Q: What does r²SCAN with HSE06 band edges give for Mg vacancy in MgSiAsP [I212121] (in the growth that favours it most) (remark: further charges may be stable)?
A: The formation energy with the Fermi level at midgap is 2.20 eV.

Task: estimate the r²SCAN with HSE06 band edges result for an indium substitutional on silicon (InSi) in sinoite (disilicon dinitride oxide) (under the most favorable growth conditions for the defect) (remark: further charges may be stable).
Answer: formation energy with the Fermi level at midgap 2.77 eV

Task: estimate the r²SCAN with HSE06 band edges result for a carbon substitutional on nitrogen (CN) in tetragonal Zn₂GeSiN₄ [I4̄, #82] (in equilibrium with the host's decomposition products).
Answer: formation energy with the Fermi level at midgap 2.70 eV

Task: estimate the r²SCAN with HSE06 band edges result for a fluorine substitutional on oxygen (FO) in β-BaHf(PO₄)₂ (defect at 2d (1/3, 2/3, 0.06), optimal synthesis conditions for its formation) (remark: The perfect crystal gains by a distortion that a defect or a carrier set off in another calculation, so it is probably unstable at 0 K, and these numbers are for the undistorted form).
Answer: formation energy with the Fermi level at midgap 0.05 eV

Q: What does r²SCAN with HSE06 band edges give for a native calcium interstitial (Caᵢ) in orthorhombic Ca₂SnO₄ (calcium orthostannate) [Pbam, #55] (under the most favorable growth conditions for the defect) (remark: further charges may be stable)?
A: The formation energy with the Fermi level at midgap is 2.49 eV.

Q: What does r²SCAN with HSE06 band edges give for a fluorine substitutional on sulfur (FS) in kesterite-type CZGS (under the most favorable growth conditions for the defect) (remark: further charges may be stable)?
A: The formation energy with the Fermi level at midgap is 1.42 eV.

Q: What does r²SCAN+rVV10 with HSE06 band edges give for a nitrogen substitutional on sulfur (NS) in tetragonal ordered CdTe₀.₂S₀.₈ [I4̄m2, #119] (4f site at (0, 0.5, 0.64), at the chemical potential limit giving the lowest defect formation energy)?
A: The formation energy with the Fermi level at midgap is 2.71 eV.

Task: estimate the r²SCAN with HSE06 band edges result for a zinc antisite on the cadmium site (ZnCd) in rhombohedral ordered Cd₀.₂Zn₀.₈Se [R3m, #160] (under the most favorable growth conditions for the defect) (remark: Its formation energy is below zero at every Fermi level, so either the crystal takes up this defect in bulk, or a competing phase that would limit it isn't listed).
Answer: formation energy with the Fermi level at midgap -0.20 eV

Task: estimate the r²SCAN with HSE06 band edges result for an interstitial lithium atom (Liᵢ) in cubic silver(I) oxide [Pn3̄m, #224] (in equilibrium with the host's decomposition products).
Answer: formation energy with the Fermi level at midgap 1.46 eV

Task: estimate the r²SCAN+rVV10 with HSE06 band edges result for a sulfur antisite on the cadmium site (SCd) in hexagonal CdS (cadmium sulphide) [P6₃mc, #186] (Wyckoff 2b, x = 1/3, y = 2/3, z = 0.25, at the chemical potential limit most favourable to the defect).
Answer: formation energy with the Fermi level at midgap 2.09 eV

Task: estimate the r²SCAN with HSE06 band edges result for a native calcium interstitial (Caᵢ) in orthorhombic CaGa₂O₄ (calcium gallate) [Pna2₁, #33] (under the most favorable growth conditions for the defect) (remark: further charges may be stable).
Answer: formation energy with the Fermi level at midgap 0.49 eV

Task: estimate the r²SCAN with HSE06 band edges result for Cd on As's site in NaCdAs [Pnma] (in the growth that favours it most).
Answer: formation energy with the Fermi level at midgap 0.84 eV